Computed values

## Hg2SnSe2Te (Imm2)
PET-MAD-S 1.6 (machine-learned potential) results
unit cell volume: 319.8 Å³
number of atoms in the cell: 12
volume per atom: 26.65 Å³

## Ac2MgTiO6 (R-3)
r2SCAN meta-GGA results
unit cell volume (hexagonal axes): 380.7 Å³
number of atoms in the cell: 30

## AgCuInTe3 (Cm)
DFT-LDA results
unit cell volume (Z = 2): 347.6 Å³

## MgCd2SeSTe (Cm)
PET-OMat-S+D3(BJ) (machine-learned potential) results
unit cell volume (Z = 2): 341.5 Å³

## Li2YScSeS3 (Pm)
vdW-DF-cx results
unit cell volume (Z = 1): 155.5 Å³

## Cu4GeO4 (I-4m2)
HSE06 hybrid DFT results
unit cell volume: 305.5 Å³
number of atoms in the cell: 18

## Al3As2Sb (P3m1)
DFT (PBEsol) results
unit cell volume (Z = 1): 149.2 Å³
volume per atom: 24.87 Å³

## Sr4GeSI2 (P2/m)
AM05 results
unit cell volume: 279.4 Å³
number of formula units Z: 1

## Li7BiS2 (I41md)
r2SCAN+rVV10 results
unit cell volume: 670.0 Å³
number of formula units Z: 4

## Al2NP (R3m)
r2SCAN meta-GGA results
unit cell volume (hexagonal axes, Z = 6): 361.2 Å³
volume per atom: 15.05 Å³

## RhPCl2 (P3m1)
r2SCAN+D3(BJ) results
unit cell volume: 78.78 Å³
number of atoms in the cell: 4
volume per atom: 19.69 Å³

## Nb6PdPt (Pm-3)
r2SCAN meta-GGA results
unit cell volume: 138.4 Å³
number of atoms in the cell: 8

## Mo7MnGe8Si8 (I4mm)
r2SCAN meta-GGA results
unit cell volume (Z = 2): 674.9 Å³

## Ni6OF11 (Cm)
r2SCAN+U results
unit cell volume (36 atoms): 398.5 Å³
volume per atom: 11.07 Å³

## C3Si5 (P3m1)
DFT (PBE) results
unit cell volume: 95.52 Å³
number of atoms in the cell: 8

## Fe3NiB2 (Fmm2)
DFT (PBEsol) results
unit cell volume (Z = 4): 208.1 Å³
volume per atom: 8.672 Å³